TaNb3Mo4 in Pmmm, +0.8% uniaxial strain along [010]; HSE06; theoretical band gap E<sub>g</sub> 0.00 eV
Tl2AgMnBr6 in C2/m; r2SCAN+U+rVV10; theoretical band gap E<sub>g</sub> 0.00 eV
VIrMn in P6<sub>3</sub>/mmc, no. 194; PBEsol+DMFT; theoretical band gap E<sub>g</sub> 0.00 eV
Al5As4Sb in I-4m2, +1% uniaxial strain along [001], other dimensions held; DD-RSH-CAM; theoretical band gap E<sub>g</sub> 1.86 eV
Cs3Rb2VF9 in P-1; HSE06; theoretical band gap E<sub>g</sub> 3.41 eV
GdOH in R-3m, no. 166; r2SCAN; theoretical band gap E<sub>g</sub> 2.81 eV
Rb<sub>3</sub>TlCu<sub>2</sub>Nb<sub>2</sub>O<sub>2</sub>Te<sub>6</sub> in P2<sub>1</sub>, no. 4; HSE06; theoretical band gap E<sub>g</sub> 1.72 eV
Sr<sub>2</sub>Se<sub>3</sub> in I4<sub>1</sub>md, no. 109, 1 GPa; mBEEF; theoretical band gap E<sub>g</sub> 0.99 eV